## sodium calcium manganese telluride (Na4Ca5Mn2Te9) in C2/m, No. 12
DFT-r2SCAN results
magnetic moment: 0.00 μB per formula unit

## molybdenum oxide (MoO3) in R-3c, No. 167
DFT-r2SCAN results
magnetic moment: 0.00 μB/formula unit

## intermetallic Ni2MnGa in I4/mmm, No. 139
DFT-r2SCAN results
total moment μ_tot: 4.73 μB per formula unit

## skutterudite RhAs3
r2SCAN+rVV10 results
magnetic moment per formula unit: 0.00 μB

## hafnium cobalt boride (HfCo2B2) in Fddd, No. 70
DFT-r2SCAN results
total magnetic moment per formula unit: 0.00 μB

## intermetallic NaIn2 in Fd-3m, No. 227
DFT-r2SCAN results
total moment μ_tot: 0.00 μB per formula unit

## Be2GeSiP4 in I-4
r2SCAN+rVV10 results
magnetic moment per formula unit: 0.00 μB

## L21 TiFe2Al
DFT-r2SCAN results
remark: doubtful: the run may have ended in a false, metastable or unconverged electronic or spin state
magnetic moment per formula unit: 3.04 μB

## silver chromium sulfide (AgCr5S8) in P21/m, No. 11
DFT-r2SCAN results
remark: the magnetic order is undecided
net magnetic moment: 0.00 μB/formula unit

## Mn1 Se4 Si1 Tl2 in I-42m, No. 121
DFT-r2SCAN results
total magnetic moment per formula unit: 0.00 μB

## intermetallic LiCu2Zn2 in Cmcm, No. 63
DFT-r2SCAN results
magnetic moment: 0.00 μB per formula unit

## Ba1 K1 Mo1 O6 Sc1 in P42/mmc, No. 131
DFT-r2SCAN results
net magnetic moment: 0.00 μB/formula unit

## Au1 Br4 Ge2 Tl1 in I4/mcm, No. 140
r2SCAN+rVV10 results
total magnetic moment: 0.00 μB per formula unit

## niobium manganese silicide (Nb2Mn3Si) in R-3m, No. 166
OFR2 results
remark: another spin order may be lower
net moment: 3.05 μB/formula unit

## rubidium lanthanum neptunium sulfide (Rb2LaNpS4) in P2/m, No. 10
r2SCAN+rVV10 results
total spin moment per formula unit: 0.00 μB

## MnBeB3 in P2/m
DFT-r2SCAN results
remark: the magnetic order is undecided
total spin moment: 0.04 μB per formula unit

## CsKAu3As2 in P-3m1
r2SCAN+rVV10 results
net moment per formula unit: 0.00 μB

## B5 Cd1 La1 O10 in P21/c, No. 14
DFT-r2SCAN results
total spin moment: 0.00 μB/formula unit

## titanium zinc carbide (Ti5Zn2C3) in R-3m, No. 166
DFT-r2SCAN results
total spin moment: 0.00 μB/formula unit

## Gd7 H1 O15 Sc8 Sr1 in Cm, No. 8
DFT-HSE06 results
total moment μ_tot: 7.00 μB per formula unit

## CoPd7 in I4/mmm
optB86b-vdW results
net magnetic moment: 4.33 μB/formula unit

## hafnium tantalum carbide (HfTa4C5) in P63/mmc, No. 194
DFT-r2SCAN results
magnetic moment: 0.00 μB/formula unit

## Al1 Li1 S4 Si1 in I-4, No. 82
r2SCAN+rVV10 results
magnetic moment: 0.00 μB/formula unit

## intermetallic HfTiMo in Cmcm, No. 63
DFT-PBE results
magnetic moment: 0.00 μB/formula unit